KSi2O4(OH) (C2/m) was studied in r²SCAN, where its computed smallest direct gap equals 5.57 eV.
Within HSE06 with spin–orbit coupling, conduction electrons in SnZnMgF$_{6}$ (P312, #149) is found to have a peak τ-scaled power factor σS²/τ at 300 K under the constraint abs(S) ≥ 100 μV K⁻¹ of 3.2 ×10¹⁰ W/(m K² s) and a peak τ-scaled power factor σS²/τ at 600 K under the constraint abs(S) ≥ 100 μV K⁻¹ of 20 ×10¹⁰ W/(m K² s).